Crystal; Space group; Theory; Result
tetragonal BaCaSb; P4/nmm, no. 129; PET-OMat-S (machine-learned potential); "volume of the conventional unit cell 227.9 Å³; number of formula units Z 2"
CuGaSeTe; I212121; PBEsol+D3; "conventional cell volume 385.3 Å³; number of formula units Z 4"
Mg4FeSTe4; I-4; PET-OMat-S (machine-learned potential); "unit-cell volume 614.5 Å³; number of atoms in the cell 20; volume per atom 30.73 Å³"
trigonal ScGaTeO6; P312, no. 149; r2SCAN; "conventional cell volume 100.6 Å³; number of atoms in the cell 9"
trigonal HgSe7; P3_121, no. 152; r2SCAN+rVV10; "conventional cell volume 638.2 Å³; number of formula units Z 3"
monoclinic ordered Hg0.5Zn0.5S0.5Te0.5; Cm, no. 8; HSE06; "volume of the conventional unit cell 435.4 Å³; number of atoms in the cell 16"
BaYCuS3; Cmcm; r2SCAN; "volume of the conventional unit cell 555.6 Å³; number of formula units Z 4; volume per atom 23.15 Å³"
tetragonal Rb2BiCuCl6; I4/m, no. 87; HSEsol; "volume of the conventional unit cell 542.2 Å³; number of atoms in the cell 20"